LiSrLa<sub>7</sub>Co<sub>2</sub>O<sub>16</sub> (space group P1) was studied in r2SCAN+U, where its enthalpy of formation equals -3.06 eV per atom.

Within DFT (r2SCAN), CaB<sub>5</sub>O<sub>7</sub>F<sub>3</sub> (space group Cmc2<sub>1</sub>) is found to have a static k value of 5.4.

Within DFT (r2SCAN), BaSr2In3 (space group P4/mmm) is found to have a partial DOS of Ba 5d states at E<sub>F</sub> per eV and Ba atom of 0.48, a partial DOS of Sr 4d states at E<sub>F</sub> per eV and Sr atom of 0.40, a partial DOS of In 5s states at E<sub>F</sub> per eV and In atom of 0.043 and a partial DOS of In 5p states at E<sub>F</sub> per eV and In atom of 0.68.

Within hybrid DFT (HSE06), LaNiSb (lanthanum nickel antimonide) (space group F-43m) is found to have a calculated E<sub>g</sub>^dir of 1.45 eV and a calculated band gap including spin-orbit coupling of 0.61 eV.

Within DFT (r2SCAN), a defect pair of substitutional In on the Ga site and substitutional Li on the Ga site in α-gallium nitride is found to have an energy of the lowest-lying structure found with net charge -2 and pair distance 4.5 Å, referenced to the closest pair of -0.05 eV.

Within DFT (r2SCAN), ZrCrSi (zirconium chromium silicide) (space group Pnma) is found to have a compression modulus of 126 GPa.

CuPd(110) on top of β-gallia-structured Al<sub>2</sub>O<sub>3</sub>(100) was studied in r2SCAN+rVV10 (remark: this method failed a lab check: a work of adhesion's change between two substrates), where its work of separation W<sub>sep</sub> equals 0.79 J m-2, its work of adhesion (limited to the metal's work of cohesion) equals 0.79 J m-2 and its Young–Dupré contact angle equals 126 °.

Within r2SCAN+SOC, the (100) surface of La3Cu2Zn7 (space group C2/m) (13.2 Å film) is found to have a D(E) averaged from about 0.2 eV below to about 0.2 eV above E<sub>F</sub> of 0.582 states/eV per atom.